r2SCAN with the gap of HSE06, with independent particles run on orthorhombic ordered BaHf0.75Ti0.25O3 in Amm2, No. 38 finished: film extinction coefficient at 532 nm = 0.00, film RI at 532 nm = 2.08